DFT results

formula & symmetry & theory & result \\
\hline
Ho$_{3}$ScO$_{6}$ & R-3 & the Bethe-Salpeter equation (on r²SCAN's bands) & E$_{b}$^BSE (lowest singlet exciton) 0.713 eV; singlet–triplet energy gap ΔE$_{ST}$ 81.5 meV; lowest bright exciton oscillator strength for optimally polarised light 1.4 per nm³; total oscillator strength per unit volume of the lowest-energy bright exciton 0.94 per nm³; energy of the first non-dark singlet exciton relative to the lowest singlet 0.000 meV; energy of the first bright exciton relative to the lowest singlet exciton 45 meV \\
Hg(NH2)Br & Pmma & the Bethe-Salpeter equation (on r²SCAN's bands) & E$_{b}$^BSE (lowest singlet exciton) 0.420 eV; energy of the first bright exciton relative to the lowest singlet exciton 228 meV; energy of the first non-dark singlet exciton relative to the lowest singlet 228 meV; total oscillator strength per unit volume of the lowest-energy bright exciton 0.18 per nm³; lowest bright exciton oscillator strength for optimally polarised light 0.5 per nm³; singlet–triplet energy gap ΔE$_{ST}$ 81.1 meV \\
Rb2MgBr4 & I4/mmm & the Bethe-Salpeter equation (on r²SCAN's bands) & E$_{b}$^BSE (lowest singlet exciton) 0.799 eV; energy of the first bright exciton relative to the lowest singlet exciton 0.000 meV; energy of the first non-dark singlet exciton relative to the lowest singlet 0.000 meV; total oscillator strength per unit volume of the lowest-energy bright exciton 3.48 per nm³; lowest bright exciton oscillator strength for optimally polarised light 5.2 per nm³ \\